Crystal & Space group & Case & Functional & Remark & Result \\
\hline
orthorhombic AgInS₄Sn & No. 74 & conduction electrons & r2SCAN + SOC & The undoped crystal's own electrons and holes change the coefficient by 10 μV/K or more up to 10¹⁸ per cm³ at 900 K, and the second set's often at heavier doping and lower temperature too. Those values hang on the gap, and on giving electrons and holes the same relaxation time. r2SCAN usually makes a gap too narrow. HSE06 gives these bands a gap of 1.45 eV & absolute Seebeck coefficient S(T = 900 K) at doping level N = 1e+18 cm⁻³ -423 μV/K; absolute Seebeck coefficient S(T = 900 K) at doping level N = 1e+19 cm⁻³ -272 μV/K; absolute Seebeck coefficient S(T = 900 K) at doping level N = 1e+20 cm⁻³ -146 μV/K \\
double perovskite Ba₂MgO₆U & - & conduction electrons & HSE06 + SOC & The electrons are so heavy that they may hop rather than move in bands, which the calculation assumes & absolute Seebeck coefficient S(T = 900 K) at doping level N = 1e+18 cm⁻³ -821 μV/K; absolute Seebeck coefficient S(T = 900 K) at doping level N = 1e+19 cm⁻³ -626 μV/K; absolute Seebeck coefficient S(T = 900 K) at doping level N = 1e+20 cm⁻³ -427 μV/K; absolute Seebeck coefficient S(T = 900 K) at doping level N = 1e+21 cm⁻³ -223 μV/K \\
minium (red lead) & - & holes & HSE06 + SOC & - & absolute Seebeck coefficient S(T = 900 K) at doping level N = 1e+18 cm⁻³ 756 μV/K; absolute Seebeck coefficient S(T = 900 K) at doping level N = 1e+19 cm⁻³ 558 μV/K; absolute Seebeck coefficient S(T = 900 K) at doping level N = 1e+20 cm⁻³ 359 μV/K; absolute Seebeck coefficient S(T = 900 K) at doping level N = 1e+21 cm⁻³ 160 μV/K \\
HZO (HfZrO₄) & No. 115 & holes & r2SCAN + SOC & - & absolute Seebeck coefficient S(T = 900 K) at doping level N = 1e+18 cm⁻³ 910 μV/K; absolute Seebeck coefficient S(T = 900 K) at doping level N = 1e+19 cm⁻³ 712 μV/K; absolute Seebeck coefficient S(T = 900 K) at doping level N = 1e+20 cm⁻³ 514 μV/K; absolute Seebeck coefficient S(T = 900 K) at doping level N = 1e+21 cm⁻³ 317 μV/K \\
Sc2GaF9 & P-3m1 & holes & HSE06 + SOC & - & absolute Seebeck coefficient S(T = 900 K) at doping level N = 1e+18 cm⁻³ 894 μV/K; absolute Seebeck coefficient S(T = 900 K) at doping level N = 1e+19 cm⁻³ 696 μV/K; absolute Seebeck coefficient S(T = 900 K) at doping level N = 1e+20 cm⁻³ 497 μV/K; absolute Seebeck coefficient S(T = 900 K) at doping level N = 1e+21 cm⁻³ 299 μV/K \\
orthorhombic Hf₃N₂O₃ & No. 36 & conduction electrons & HSE06 + SOC & - & absolute Seebeck coefficient S(T = 900 K) at doping level N = 1e+18 cm⁻³ -778 μV/K; absolute Seebeck coefficient S(T = 900 K) at doping level N = 1e+19 cm⁻³ -580 μV/K; absolute Seebeck coefficient S(T = 900 K) at doping level N = 1e+20 cm⁻³ -382 μV/K; absolute Seebeck coefficient S(T = 900 K) at doping level N = 1e+21 cm⁻³ -190 μV/K \\
monoclinic Ba₅S₆Sr & No. 12 & conduction electrons & HSE06 + SOC & - & absolute Seebeck coefficient S(T = 900 K) at doping level N = 1e+18 cm⁻³ -640 μV/K; absolute Seebeck coefficient S(T = 900 K) at doping level N = 1e+19 cm⁻³ -442 μV/K; absolute Seebeck coefficient S(T = 900 K) at doping level N = 1e+20 cm⁻³ -248 μV/K; absolute Seebeck coefficient S(T = 900 K) at doping level N = 1e+21 cm⁻³ -86 μV/K \\
hexagonal AgAl₂AuO₄ & No. 187 & holes & r2SCAN + SOC & The undoped crystal's own electrons and holes change the coefficient by 10 μV/K or more up to 10¹⁸ per cm³ at 600 K and up to 10¹⁹ at 900 K, and the second set's often at heavier doping and lower temperature too. Those values hang on the gap, and on giving electrons and holes the same relaxation time. r2SCAN usually makes a gap too narrow. HSE06 gives these bands a gap of 1.36 eV & absolute Seebeck coefficient S(T = 900 K) at doping level N = 1e+19 cm⁻³ 351 μV/K; absolute Seebeck coefficient S(T = 900 K) at doping level N = 1e+20 cm⁻³ 365 μV/K; absolute Seebeck coefficient S(T = 900 K) at doping level N = 1e+21 cm⁻³ 180 μV/K \\